First-principles data

| Crystal | Symmetry | Case | Theory | Longest distance from Sr to its first shell of neighbours [Å] | Mean transverse strain [%] |
|---|---|---|---|---|---|
| SrCaAu2Zn | Imm2 | +2% uniaxial strain along [001] | r2SCAN | 3.923 | -0.486 |